- W3MoTe2Se6 in P-6m2, at 300 K: r²SCAN+rVV10 lattice thermal conductivity within one 100 nm grain (a) 19 W/(m K), lattice thermal conductivity within one 100 nm grain (b) 19 W/(m K), lattice thermal conductivity within one 100 nm grain (c) 0.52 W/(m K)
- hexagonal LiSrP in No. 194, T = 300 K: r²SCAN lattice thermal conductivity within one 100 nm grain (a) 2.5 W/(m K), lattice thermal conductivity within one 100 nm grain (b) 2.5 W/(m K), lattice thermal conductivity within one 100 nm grain (c) 2.5 W/(m K)
- orthorhombic CsEuSiS4 in No. 19, T = 300 K: r²SCAN+rVV10 lattice thermal conductivity within one 100 nm grain (a) 0.71 W/(m K), lattice thermal conductivity within one 100 nm grain (b) 1.0 W/(m K), lattice thermal conductivity within one 100 nm grain (c) 0.41 W/(m K)
- trigonal La2TeS2 in No. 164, T = 300 K: r²SCAN+rVV10 lattice thermal conductivity within one 100 nm grain (a) 3.1 W/(m K), lattice thermal conductivity within one 100 nm grain (b) 3.1 W/(m K), lattice thermal conductivity within one 100 nm grain (c) 3.5 W/(m K)
- hexagonal SrAl2O4 in No. 173, T = 300 K: r²SCAN lattice thermal conductivity within one 100 nm grain (a) 1.3 W/(m K), lattice thermal conductivity within one 100 nm grain (b) 1.3 W/(m K), lattice thermal conductivity within one 100 nm grain (c) 1.9 W/(m K)
- Ca2Nb2O7 in P-1, at 300 K: r²SCAN lattice thermal conductivity within one 100 nm grain (a) 2.2 W/(m K), lattice thermal conductivity within one 100 nm grain (b) 2.0 W/(m K), lattice thermal conductivity within one 100 nm grain (c) 2.1 W/(m K)
- orthorhombic Ca2BN2H in No. 62, T = 300 K: r²SCAN lattice thermal conductivity within one 100 nm grain (a) 2.4 W/(m K), lattice thermal conductivity within one 100 nm grain (b) 6.4 W/(m K), lattice thermal conductivity within one 100 nm grain (c) 2.2 W/(m K)
- monoclinic LiAlAs2O7 in No. 5, T = 600 K: r²SCAN lattice thermal conductivity within one 100 nm grain (a) 2.5 W/(m K), lattice thermal conductivity within one 100 nm grain (b) 2.2 W/(m K), lattice thermal conductivity within one 100 nm grain (c) 2.7 W/(m K)
- orthorhombic MgTa2O6 in No. 31, T = 300 K: r²SCAN lattice thermal conductivity within one 100 nm grain (a) 5.3 W/(m K), lattice thermal conductivity within one 100 nm grain (b) 3.9 W/(m K), lattice thermal conductivity within one 100 nm grain (c) 3.5 W/(m K)
- monoclinic Sr6Sc2Al4O15 in No. 5, T = 300 K: r²SCAN lattice thermal conductivity within one 100 nm grain (a) 1.5 W/(m K), lattice thermal conductivity within one 100 nm grain (b) 1.9 W/(m K), lattice thermal conductivity within one 100 nm grain (c) 1.7 W/(m K)
- Ca3Mg2Cu2P4 in P-3m1, at 600 K: r²SCAN lattice thermal conductivity within one 100 nm grain (a) 2.6 W/(m K), lattice thermal conductivity within one 100 nm grain (b) 2.6 W/(m K), lattice thermal conductivity within one 100 nm grain (c) 1.4 W/(m K)
- tetragonal BaGa4Sb2O12 in No. 87, T = 600 K: r²SCAN lattice thermal conductivity within one 100 nm grain (a) 2.1 W/(m K), lattice thermal conductivity within one 100 nm grain (b) 2.1 W/(m K), lattice thermal conductivity within one 100 nm grain (c) 3.4 W/(m K)
- monoclinic LaInS3 in No. 11, T = 600 K: r²SCAN+rVV10 lattice thermal conductivity within one 100 nm grain (a) 1.0 W/(m K), lattice thermal conductivity within one 100 nm grain (b) 1.4 W/(m K), lattice thermal conductivity within one 100 nm grain (c) 0.79 W/(m K)
- monoclinic Mg2V3O8 in No. 12, T = 600 K: r²SCAN+U lattice thermal conductivity within one 100 nm grain (a) 2.5 W/(m K), lattice thermal conductivity within one 100 nm grain (b) 3.0 W/(m K), lattice thermal conductivity within one 100 nm grain (c) 3.9 W/(m K)
- monoclinic Na2Zn(PO4)(OH) in No. 14, T = 300 K: r²SCAN lattice thermal conductivity within one 100 nm grain (c) 1.2 W/(m K)
- monoclinic ZnTiNb2O8 in No. 3, T = 300 K: r²SCAN lattice thermal conductivity within one 100 nm grain (a) 2.8 W/(m K), lattice thermal conductivity within one 100 nm grain (b) 1.6 W/(m K), lattice thermal conductivity within one 100 nm grain (c) 3.8 W/(m K)
- orthorhombic Ba2YInTe5 in No. 36, T = 300 K: r²SCAN+rVV10 lattice thermal conductivity within one 100 nm grain (a) 1.7 W/(m K), lattice thermal conductivity within one 100 nm grain (b) 0.51 W/(m K), lattice thermal conductivity within one 100 nm grain (c) 0.73 W/(m K)
- rhombohedral MgMnO2 in No. 166, T = 600 K: r²SCAN+U lattice thermal conductivity within one 100 nm grain (a) 5.8 W/(m K), lattice thermal conductivity within one 100 nm grain (b) 5.8 W/(m K), lattice thermal conductivity within one 100 nm grain (c) 4.1 W/(m K)